First-principles data

At the r2SCAN level, ordered Ca3Ga0.5Al0.5 (I4/mmm, tetragonal) shows a ΔE_hull of 66 meV atom⁻¹, a cohesive energy of the solid of 2.55 eV atom⁻¹, a DOS at the Fermi level of 0.79 per eV per atom, a γ_band of 7.48 mJ/(mol K²) and a density of 2.07 g cm⁻³. At the r2SCAN level, Ag8Zn2Al (C2/m, monoclinic) shows a ΔE_hull of 24 meV atom⁻¹, a cohesive energy of the solid of 2.71 eV atom⁻¹, a DOS at the Fermi level of 0.25 per eV per atom, a γ_band of 6.5 mJ/(mol K²) and a density of 9.37 g cm⁻³. At the r2SCAN level, CaY2 (Cmcm) shows a ΔE_hull of 65 meV atom⁻¹, a cohesive energy of the solid of 3.38 eV atom⁻¹, a DOS at the Fermi level of 0.68 per eV per atom, a γ_band of 4.83 mJ/(mol K²) and a density of 3.35 g cm⁻³. At the r2SCAN level, Y2Pd2Zn3 (C2/m, monoclinic) shows a ΔE_hull of 20 meV atom⁻¹, a cohesive energy of the solid of 3.66 eV atom⁻¹, a DOS at the Fermi level of 0.47 per eV per atom, a γ_band of 7.70 mJ/(mol K²) and a density of 7.43 g cm⁻³. At the r2SCAN level, CrSnS2 (R-3m, rhombohedral) shows a ΔE_hull of 38 meV atom⁻¹, a cohesive energy of the solid of 3.90 eV atom⁻¹, a DOS at the Fermi level of 0.19 per eV per atom, a γ_band of 1.80 mJ/(mol K²), a density of 4.67 g cm⁻³ and a formation energy E_f calculated with spin–orbit coupling (SOC) of -0.733 eV atom⁻¹. According to r2SCAN, Ni8GaAs2 (Immm, orthorhombic) has a ΔE_hull of 36 meV atom⁻¹, a cohesive energy of the solid of 4.38 eV atom⁻¹, a DOS at the Fermi level of 0.48 per eV per atom, a γ_band of 12.5 mJ/(mol K²) and a density of 8.94 g cm⁻³. According to r2SCAN, BaSr2Au4 (I-42d) has a ΔE_hull of 70 meV atom⁻¹, a cohesive energy of the solid of 3.52 eV atom⁻¹, a DOS at the Fermi level of 0.40 per eV per atom, a γ_band of 6.65 mJ/(mol K²), a density of 8.80 g cm⁻³ and a formation energy E_f calculated with spin–orbit coupling (SOC) of -0.728 eV atom⁻¹. According to r2SCAN, ZrTi2Ga5 (I4/mmm) has a ΔE_hull of 17 meV atom⁻¹, a cohesive energy of the solid of 4.20 eV atom⁻¹, a DOS at the Fermi level of 0.43 per eV per atom, a γ_band of 8.00 mJ/(mol K²) and a density of 6.85 g cm⁻³. According to r2SCAN, Ca10Ge6F (I-42m, tetragonal) has a ΔE_hull of 3 meV atom⁻¹, a cohesive energy of the solid of 3.69 eV atom⁻¹, a DOS at the Fermi level of 0.70 per eV per atom, a γ_band of 28.2 mJ/(mol K²) and a density of 3.28 g cm⁻³. At the r2SCAN level, Y2ScRu (Imm2, orthorhombic) shows a ΔE_hull of 90 meV atom⁻¹, a cohesive energy of the solid of 4.89 eV atom⁻¹, a DOS at the Fermi level of 0.86 per eV per atom, a γ_band of 8.12 mJ/(mol K²) and a density of 5.54 g cm⁻³. At the r2SCAN level, V6FeAl (Amm2, orthorhombic) shows a ΔE_hull of 86 meV atom⁻¹, a cohesive energy of the solid of 4.63 eV atom⁻¹, a DOS at the Fermi level of 0.76 per eV per atom, a γ_band of 14.32 mJ/(mol K²) and a density of 6.13 g cm⁻³. According to r2SCAN+rVV10, Y8As3Te4Se (R-3m, rhombohedral) has a ΔE_hull of 13 meV atom⁻¹, a cohesive energy of the solid of 5.33 eV atom⁻¹, a DOS at the Fermi level of 0.33 per eV per atom, a γ_band of 12.3 mJ/(mol K²), a density of 5.95 g cm⁻³ and a formation energy E_f calculated with spin–orbit coupling (SOC) of -1.785 eV atom⁻¹. At the r2SCAN+rVV10 level, GaZr4S8 (R-3m, rhombohedral) shows a ΔE_hull of 57 meV atom⁻¹, a cohesive energy of the solid of 5.59 eV atom⁻¹, a DOS at the Fermi level of 0.30 per eV per atom, a γ_band of 9.2 mJ/(mol K²) and a density of 3.85 g cm⁻³. At the r2SCAN level, Ti5AuZn6 (Immm, orthorhombic) shows a ΔE_hull of 83 meV atom⁻¹, a cohesive energy of the solid of 3.21 eV atom⁻¹, a DOS at the Fermi level of 0.39 per eV per atom, a γ_band of 10.9 mJ/(mol K²), a density of 7.46 g cm⁻³ and a formation energy E_f calculated with spin–orbit coupling (SOC) of -0.244 eV atom⁻¹. At the r2SCAN level, YAu3Zn3 (R-3, rhombohedral) shows a ΔE_hull of 74 meV atom⁻¹, a cohesive energy of the solid of 3.13 eV atom⁻¹, a DOS at the Fermi level of 0.27 per eV per atom, a γ_band of 4.41 mJ/(mol K²), a density of 11.23 g cm⁻³ and a formation energy E_f calculated with spin–orbit coupling (SOC) of -0.463 eV atom⁻¹. According to r2SCAN+rVV10, Ag2ZnSnTe3S (Cm, monoclinic) has a ΔE_hull of 100 meV atom⁻¹, a cohesive energy of the solid of 3.02 eV atom⁻¹, a DOS at the Fermi level of 0.006 per eV per atom, a γ_band of 0.120 mJ/(mol K²), a density of 5.82 g cm⁻³ and a formation energy E_f calculated with spin–orbit coupling (SOC) of -0.258 eV atom⁻¹. According to r2SCAN, Y2PtGe2 (P4/mbm, tetragonal) has a ΔE_hull of 88 meV atom⁻¹, a cohesive energy of the solid of 5.38 eV atom⁻¹, a DOS at the Fermi level of 0.42 per eV per atom, a γ_band of 4.90 mJ/(mol K²), a density of 8.53 g cm⁻³ and a formation energy E_f calculated with spin–orbit coupling (SOC) of -1.038 eV atom⁻¹. According to r2SCAN, HfRhIrIn (I-4m2, tetragonal) has a ΔE_hull of 0.0 meV atom⁻¹, a cohesive energy of the solid of 6.16 eV atom⁻¹, a DOS at the Fermi level of 0.23 per eV per atom, a γ_band of 2.16 mJ/(mol K²), a density of 14.58 g cm⁻³ and a formation energy E_f calculated with spin–orbit coupling (SOC) of -0.823 eV atom⁻¹. According to r2SCAN+rVV10, RbK3Pt2As2 (Pm, monoclinic) has a ΔE_hull of 4 meV atom⁻¹, a cohesive energy of the solid of 3.28 eV atom⁻¹, a DOS at the Fermi level of 0.28 per eV per atom, a γ_band of 5.28 mJ/(mol K²), a density of 5.64 g cm⁻³ and a formation energy E_f calculated with spin–orbit coupling (SOC) of -0.515 eV atom⁻¹. At the r2SCAN level, Na8EuSn6 (P21/m, monoclinic) shows a ΔE_hull of 9 meV atom⁻¹, a cohesive energy of the solid of 2.35 eV atom⁻¹, a DOS at the Fermi level of 0.17 per eV per atom, a γ_band of 6.1 mJ/(mol K²), a density of 3.70 g cm⁻³ and a formation energy E_f calculated with spin–orbit coupling (SOC) of -0.329 eV atom⁻¹. According to r2SCAN, MgCo2P (Pnma) has a ΔE_hull of 138 meV atom⁻¹, a cohesive energy of the solid of 3.97 eV atom⁻¹, a DOS at the Fermi level of 0.34 per eV per atom, a γ_band of 3.20 mJ/(mol K²) and a density of 5.76 g cm⁻³. At the r2SCAN level, SrLaPdGe2 (C2/m) shows a ΔE_hull of 20 meV atom⁻¹, a cohesive energy of the solid of 4.40 eV atom⁻¹, a DOS at the Fermi level of 0.54 per eV per atom, a γ_band of 6.35 mJ/(mol K²) and a density of 6.37 g cm⁻³. According to r2SCAN, SrPt2Ge (Pnma) has a ΔE_hull of 69 meV atom⁻¹, a cohesive energy of the solid of 5.08 eV atom⁻¹, a DOS at the Fermi level of 0.36 per eV per atom, a γ_band of 3.36 mJ/(mol K²), a density of 11.49 g cm⁻³ and a formation energy E_f calculated with spin–orbit coupling (SOC) of -0.780 eV atom⁻¹. According to r2SCAN, CaLa5Ga3 (P63/mcm, hexagonal) has a ΔE_hull of 38 meV atom⁻¹, a cohesive energy of the solid of 3.83 eV atom⁻¹, a DOS at the Fermi level of 0.84 per eV per atom, a γ_band of 17.82 mJ/(mol K²) and a density of 5.99 g cm⁻³. According to r2SCAN, MgPt9Sn2 (P4/mmm, tetragonal) has a ΔE_hull of 0.0 meV atom⁻¹, a cohesive energy of the solid of 5.42 eV atom⁻¹, a DOS at the Fermi level of 0.59 per eV per atom, a γ_band of 16.6 mJ/(mol K²), a density of 17.56 g cm⁻³ and a formation energy E_f calculated with spin–orbit coupling (SOC) of -0.442 eV atom⁻¹. At the r2SCAN level, La2ZnGa3 (Fmmm) shows a ΔE_hull of 17 meV atom⁻¹, a cohesive energy of the solid of 3.68 eV atom⁻¹, a DOS at the Fermi level of 0.55 per eV per atom, a γ_band of 7.86 mJ/(mol K²) and a density of 6.39 g cm⁻³. At the r2SCAN level, Pd8Au2P (Immm, orthorhombic) shows a ΔE_hull of 45 meV atom⁻¹, a cohesive energy of the solid of 4.12 eV atom⁻¹, a DOS at the Fermi level of 0.39 per eV per atom, a γ_band of 10.0 mJ/(mol K²), a density of 12.37 g cm⁻³ and a formation energy E_f calculated with spin–orbit coupling (SOC) of -0.209 eV atom⁻¹. At the r2SCAN level, MgPt4 (Imma, orthorhombic) shows a ΔE_hull of 66 meV atom⁻¹, a cohesive energy of the solid of 5.33 eV atom⁻¹, a DOS at the Fermi level of 0.62 per eV per atom, a γ_band of 7.35 mJ/(mol K²), a density of 17.16 g cm⁻³ and a formation energy E_f calculated with spin–orbit coupling (SOC) of -0.421 eV atom⁻¹. According to r2SCAN, YPdPtSn (F-43m, cubic) has a ΔE_hull of 73 meV atom⁻¹, a cohesive energy of the solid of 5.22 eV atom⁻¹, a DOS at the Fermi level of 0.44 per eV per atom, a γ_band of 4.12 mJ/(mol K²), a density of 10.95 g cm⁻³ and a formation energy E_f calculated with spin–orbit coupling (SOC) of -0.909 eV atom⁻¹. According to r2SCAN, ScCoGe2 (Pbam, orthorhombic) has a ΔE_hull of 6 meV atom⁻¹, a cohesive energy of the solid of 4.65 eV atom⁻¹, a DOS at the Fermi level of 0.37 per eV per atom, a γ_band of 3.52 mJ/(mol K²) and a density of 6.79 g cm⁻³. At the r2SCAN level, SrRuAgP (P4/nmm, tetragonal) shows a ΔE_hull of 51 meV atom⁻¹, a cohesive energy of the solid of 4.30 eV atom⁻¹, a DOS at the Fermi level of 0.47 per eV per atom, a γ_band of 4.44 mJ/(mol K²) and a density of 6.24 g cm⁻³. At the r2SCAN level, Cs2LaF6 (P-62m, hexagonal) shows a ΔE_hull of 65 meV atom⁻¹, a cohesive energy of the solid of 4.45 eV atom⁻¹, a DOS at the Fermi level of 1.09 per eV per atom, a γ_band of 23.04 mJ/(mol K²) and a density of 4.81 g cm⁻³.